Within rev-vdW-DF2, triclinic Pt₂HfSe₄TeS (P1, triclinic) (remark: doubtful: the cell and its end members may not have kept one structure) is found to have a ΔH_mix relative to HfPt₂Se₄Te₂ (Cm) and HfPt₂Se₄S₂ (Cm) of 5.753 meV per atom.